{"formula": "Ge2W", "sg": "I4/mmm", "xc": "PBEsol", "unit cell volume (6 atoms) [Å³]": 89.47, "volume per atom [Å³]": 14.91}
{"formula": "LuSF", "sg": "P4/nmm", "xc": "r2SCAN+rVV10", "cell volume (Z = 2) [Å³]": 90.84}
{"formula": "ordered AlP0.5As0.5", "sg": "P3m1", "xc": "PBEsol", "cell volume V (12 atoms) [Å³]": 259.3}
{"formula": "In2V2O7", "sg": "C2/m", "xc": "r2SCANh", "unit cell volume (22 atoms) [Å³]": 290.4}
{"formula": "Rb2Li2SrP2", "sg": "R-3m", "xc": "MACE-MPA-0 (machine-learned potential)", "volume of the conventional unit cell (hexagonal axes) [Å³]": 682.5, "number of atoms in the cell": 21, "volume per atom [Å³]": 32.50}
{"formula": "LaAuBi2", "sg": "P4/nmm", "xc": "r2SCAN", "conventional cell volume (Z = 2) [Å³]": 225.4}
{"formula": "LuMn6GaGe5", "sg": "P6mm", "xc": "PBE", "cell volume V [Å³]": 187.2, "number of formula units Z": 1, "volume per atom [Å³]": 14.40}
{"formula": "Y3Ir7Ga2", "sg": "R-3m", "xc": "r2SCAN", "conventional cell volume (hexagonal axes, 36 atoms) [Å³]": 626.0, "volume per atom [Å³]": 17.39}